Within HSE12s, Si5C2Ge3 (R3m) is found to have a unit cell volume (hexagonal axes) of 494.1 Å³, a number of formula units Z of 3 and a volume per atom of 16.47 Å³. LaLuO3 (C2/m) was studied in DFT (r2SCAN), where its cell volume V (Z = 4) equals 294.5 Å³. Within DFT (r2SCAN), ZrMoO4 (P21/c, #14) is found to have a unit cell volume of 286.8 Å³ and a number of formula units Z of 4. YSc2InN4 (I4/mmm, #139) was studied in r²SCAN+D3(BJ), where its volume of the conventional unit cell equals 199.3 Å³, its number of formula units Z equals 2 and its volume per atom equals 12.46 Å³. fluorite PrO2 (Fm-3m) was studied in DFT (r2SCAN), where its cell volume V (12 atoms) equals 158.0 Å³. Within MACE-MPA-0 (machine-learned potential), orthorhombic MoB is found to have a cell volume (Z = 4) of 83.15 Å³. LaZnGa3 (I4mm, #107) was studied in AM05, where its unit cell volume equals 194.1 Å³ and its number of atoms in the cell equals 10. Sn3SiGe (R3m, #160) was studied in hybrid DFT (HSE06), where its cell volume (hexagonal axes) equals 878.5 Å³ and its number of atoms in the cell equals 30.